Computed values

[PBEsol] monoclinic Co3Ga2SnGe in C2/c, #15 (remark: doubtful: it relaxed to a cell whose proportions differ from the given one's by over 8%): unit-cell volume (28 atoms) = 386.0 Å³
[r2SCAN] tetragonal NaLaCu2F8 in I422, #97: volume of the conventional unit cell (24 atoms) = 319.0 Å³
[revTPSS] La2Sn2O7 in Fd-3m: unit cell volume (88 atoms) = 1244 Å³
[PET-OMat-S+D3(BJ) (machine-learned potential)] rhombohedral NaTaN2 in R-3m, #166: conventional cell volume (hexagonal axes, 12 atoms) = 141.1 Å³, volume per atom = 11.76 Å³
[optB88-vdW] Ga2TeSe in R3m: unit-cell volume (hexagonal axes) = 349.7 Å³, number of formula units Z = 3
[r2SCAN] monoclinic In2NbO5 in P2/c, #13: cell volume (64 atoms) = 860.2 Å³, volume per atom = 13.44 Å³
[PBEsol] monoclinic CoVSi2 in P21, #4: unit cell volume = 94.58 Å³, number of formula units Z = 2
[MACE-MPA-0 (machine-learned potential)] monoclinic K2Na2ThO4 in C2/m, #12: volume of the unit cell (Z = 2) = 346.2 Å³, volume per atom = 19.23 Å³
[PBE] hexagonal LaIr3Si2 in P6/mmm, #191: unit cell volume = 102.2 Å³, number of atoms in the cell = 6
[r2SCAN] KSc2NbO6 in R3: unit cell volume (hexagonal axes) = 386.3 Å³, number of formula units Z = 3
[MACE-MPA-0 (machine-learned potential)] tetragonal Cs2PdF4 in I4/mmm, #139: unit cell volume = 296.6 Å³, number of atoms in the cell = 14
[PBEsol] tetragonal InAl2NAs2 in I-4m2, #119: volume of the conventional unit cell (Z = 2) = 227.6 Å³, volume per atom = 18.96 Å³
[PBEsol] VSn in R-3m: unit-cell volume (hexagonal axes, Z = 3) = 105.2 Å³
[PET-OMAD-S (machine-learned potential)] orthorhombic Zr2PtPdAl2 in Amm2, #38: cell volume (12 atoms) = 201.8 Å³
[r2SCAN] monoclinic NaRuO3 in C2/m, #12: unit-cell volume (20 atoms) = 236.0 Å³
[PBE] orthorhombic RuNi in Cmmm, #65: volume of the unit cell = 50.96 Å³, number of atoms in the cell = 4